Computed values

We ran DFT (PBEsol) on rhombohedral Ni3Cu3Sn2 in R3m and found that its volume of the conventional unit cell (hexagonal axes, 24 atoms) is 313.6 Å³ and its volume per atom is 13.07 Å³.